Simulation summary

crystal & symmetry & theory & result \\
\hline
Cu3B7O13I & F-43c & r2SCAN shifted to the HSE06 gap & direct absorption at 589 nm 0.00 per μm; efficiency of an ideal solar cell 0.5 μm thick by direct absorption 10.2 % \\
C$_{12}$H$_{34}$Cl$_{2}$N$_{4}$O$_{2}$P$_{2}$Pt & P$\bar{1}$ & r2SCAN+rVV10 & nearest neighbours (H–Cl) 2.16 Å \\